Eu1 Ga2 Se4 (Fddd, orthorhombic) | r2SCAN+D3 | total magnetic moment per atom: 0.00 μB per atom
Br8 Na6 Tl1 (Fm3̄m, cubic) | r2SCAN+rVV10 | total magnetic moment per atom: 0.00 μB per atom
Ag2 Cu1 Ni5 Ru4 (Cm, monoclinic), ordered Cm structure with 44% unlike-atom pairs | r2SCAN meta-GGA | total magnetic moment per atom: 0.93 μB per atom
Co1 Ta1 (Pnma, orthorhombic) | r2SCAN meta-GGA | total magnetic moment per atom: 0.00 μB per atom
orthorhombic strontium cerate | HSEsol | total magnetic moment per atom: 0.00 μB per atom
Cr1 F6 Sb1 (R3̄, rhombohedral) | r2SCAN+rVV10 | total magnetic moment per atom: 0.38 μB per atom
LuNbO4 (I41/amd) | HSE06 hybrid DFT | total magnetic moment per atom: 0.00 μB per atom
N2 Ti1 W1 (P6₃/mmc, hexagonal) | r2SCAN meta-GGA | total magnetic moment per atom: 0.00 μB per atom